Computed values

CaPd2Zn [R-3m] by DFT (r2SCAN) → imaginary part of the dielectric constant due to interband transitions at 0.5 eV 56, imaginary part of the dielectric constant due to interband transitions at 0.75 eV 24, imaginary part of the dielectric constant due to interband transitions at 1 eV 10, imaginary part of the dielectric constant due to interband transitions at 1.25 eV 5.4, imaginary part of the dielectric constant due to interband transitions at 1.5 eV 3.6, imaginary part of the dielectric constant due to interband transitions at 2 eV 7.1
zinc-blende aluminium antimonide by DFT (PBEsol) → calculated min. direct gap 1.471 eV; vs experiment: smallest direct gap = 2.3 eV (zincblende, 295 K, critical point E0, electroreflectance)
ZnIn4 [I4/mmm] by DFT (r2SCAN) → plasma frequency ωp 9.82 eV, r.m.s. Fermi speed 15.3 ×10⁵ m/s, electrical resistivity times electron MFP 8.09 ×10⁻¹⁶ Ω m², minimum plasma energy ħω_p 9.57 eV, ωp,max 9.94 eV, ρ × λ (best axis) 7.84 ×10⁻¹⁶ Ω m²
h-HfRuP by DFT (r2SCAN) → Vzz(Hf) -10.9 ×10²¹ V/m², EFG asymmetry (Hf) 0.53, magnitude of CQ(Hf) 889 MHz, highest nuclear quadrupole resonance frequency of hafnium 185 MHz, Vzz(Ru) -4.58 ×10²¹ V/m², EFG asymmetry (Ru) 0.60
AgCd2InS4 [Pmn21], (100) surface by DFT (r2SCAN) → surface energy 0.43 J m⁻²
Na6LiAl3Ge2O12 [Pc] by hybrid DFT (HSE06) → calculated E_gap 4.49 eV
GdBiO4 [P2_1/c] by DFT (r2SCAN) → average spin moment ms per Gd site including the moments it induces 7 μ_B
Ta4Nb3Mo4 [C2/m] by DFT (r2SCAN) → number of 5d electrons per tantalum atom in filled states 3.9, occupied Ta 5d band centre relative to EF -1.97 eV, number of 4d electrons per niobium atom in filled states 4.2, occupied Nb 4d band centre relative to EF -1.98 eV, number of 4d electrons per molybdenum atom in filled states 5.2, occupied Mo 4d band centre relative to EF -2.06 eV
PdNiGe [P4/nmm], +1.5% isotropic strain within the (110) plane by PBEsol+SOC → N(E) within ~0.2 eV of EF 0.186 states/eV per atom
SrZrF6 [R-3m] by DFT (r2SCAN) → basal-plane hole effective mass 2.1 m₀, mh* along c 13 m₀
hafnium zirconate [P2_1], Al(Zr) defect by r2SCAN with HSE06 band edges (remark: further charges may be stable) → photoluminescence linewidth at 300 K for recombination of a conduction-band electron with the defect in charge state 0 0.71 eV
Ba2V3O9 [P21], La substituting for Ba (10-fold site), 1 in 4 by DFT (r2SCAN) → lattice parameter a 8.355 Å, lattice constant b 5.788 Å, c-axis length 9.203 Å, average nearest-neighbor distance at the 10-coordinate dopant site 2.713 Å, volumetric strain based on volume per atom -2.823 %